| crystal | symmetry | case | method | result |
|---|---|---|---|---|
| Ca$_{2}$TaO$_{6}$H$_{3}$ | P6$_{3}$cm | - | a learned potential, harmonic, on a structure that the potential relaxed and DFT didn't | edge ratio ν$_{high}$/ν$_{low}$ of the lowest-lying vibrational band gap predicted by an ML potential (1 for a gapless spectrum) 1.11; zero-point energy from a machine-learned potential 128.7 meV per atom; vibrational contribution to the entropy at T = 298 K (ML potential) 181 J/(mol K) |
| LaGdN$_{6}$H$_{12}$ | R$\bar{3}$ | - | PET-OMat, harmonic (on a structure that the potential relaxed and DFT didn't) | edge ratio ν$_{high}$/ν$_{low}$ of the lowest-lying vibrational band gap predicted by an ML potential (1 for a gapless spectrum) 1.11; zero-point energy from a machine-learned potential 192.7 meV per atom; vibrational contribution to the entropy at T = 298 K (ML potential) 348 J/(mol K); harmonic heat capacity at 298 K by a learned potential 284 J/(mol K) |
| GdReH9 | P-6m2 | element: H | a learned potential, harmonic, on a structure that the potential relaxed and DFT didn't | edge ratio ν$_{high}$/ν$_{low}$ of the lowest-lying vibrational band gap predicted by an ML potential (1 for a gapless spectrum) 1.15; zero-point energy from a machine-learned potential 177.5 meV per atom; vibrational contribution to the entropy at T = 298 K (ML potential) 119 J/(mol K); hydrogen phonon band centre from a machine-learned interatomic potential 1142 1/cm; rms displacement of H along one axis at 298 K from a machine-learned potential 0.162 Å |
| LiBaSb | P6$_{3}$/mmc | element: Sb | a learned potential, harmonic, on a structure that the potential relaxed and DFT didn't | edge ratio ν$_{high}$/ν$_{low}$ of the lowest-lying vibrational band gap predicted by an ML potential (1 for a gapless spectrum) 1.65; zero-point energy from a machine-learned potential 28.7 meV per atom; vibrational contribution to the entropy at T = 298 K (ML potential) 117.6 J/(mol K); antimony phonon band centre from a machine-learned interatomic potential 90 1/cm; rms displacement of Sb along one axis at 298 K from a machine-learned potential 0.105 Å |
| SrAgAs | P6$_{3}$/mmc | element: Sr | PET-MAD, harmonic (on a structure that the potential relaxed and DFT didn't) | edge ratio ν$_{high}$/ν$_{low}$ of the lowest-lying vibrational band gap predicted by an ML potential (1 for a gapless spectrum) 1.07; zero-point energy from a machine-learned potential 20.6 meV per atom; vibrational contribution to the entropy at T = 298 K (ML potential) 129.3 J/(mol K); harmonic heat capacity at 298 K by a learned potential 72.9 J/(mol K); strontium phonon band centre from a machine-learned interatomic potential 103 1/cm; rms displacement of Sr along one axis at 298 K from a machine-learned potential 0.105 Å |
| Ba$_{4}$Sr$_{2}$CaO$_{7}$ | Imm2 | - | a learned potential, harmonic, on a structure that the potential relaxed and DFT didn't | edge ratio ν$_{high}$/ν$_{low}$ of the lowest-lying vibrational band gap predicted by an ML potential (1 for a gapless spectrum) 1; zero-point energy from a machine-learned potential 36.6 meV per atom; vibrational contribution to the entropy at T = 298 K (ML potential) 438 J/(mol K) |
| K$_{3}$BiO$_{4}$ | Pmn2$_{1}$ | - | a learned potential, harmonic, on a structure that the potential relaxed and DFT didn't | edge ratio ν$_{high}$/ν$_{low}$ of the lowest-lying vibrational band gap predicted by an ML potential (1 for a gapless spectrum) 1.1; zero-point energy from a machine-learned potential 44.5 meV per atom; vibrational contribution to the entropy at T = 298 K (ML potential) 252.0 J/(mol K) |
| FeVO4 | Cc | - | a learned potential, harmonic, on a structure that the potential relaxed and DFT didn't | edge ratio ν$_{high}$/ν$_{low}$ of the lowest-lying vibrational band gap predicted by an ML potential (1 for a gapless spectrum) 1.1; zero-point energy from a machine-learned potential 73.3 meV per atom; vibrational contribution to the entropy at T = 298 K (ML potential) 100.2 J/(mol K) |